Calculated properties

With rVV10, we obtain for C19H14F6N2 (space group P-1) (remark: doubtful: the cell isn't fully relaxed) a unit cell volume (Z = 2) of 817.2 Å³.
With DFT-r2SCAN, we obtain for ZnPtNiLa2 (space group Cm) a unit cell volume (Z = 2) of 216.7 Å³ and a volume per atom of 21.67 Å³.
With DFT-r2SCAN, we obtain for TaNbZn6 (space group P4/mmm) a unit cell volume of 118.1 Å³ and a number of atoms in the cell of 8.
With r2SCAN+D3(BJ)-ATM, we obtain for tetragonal diplatinum silicide a unit cell volume (6 atoms) of 92.03 Å³.